DFT results

PBEsol run on CsAu (Pm-3m, cubic), +2.4% biaxial strain in the (110) plane finished: volumetric mass density = 7.421 g/cm3, average distance from each atom to its closest neighbor = 3.588 Å, shortest Au–neighbor distance in the first coordination shell = 3.588 Å, longest center-to-vertex distance in the Au coordination polyhedron = 3.680 Å, strain perpendicular to the (110) plane = -1.491 %; vs expt.: unstrained CsAu (CsCl type, Pm-3m): density = 7.065 g/cm³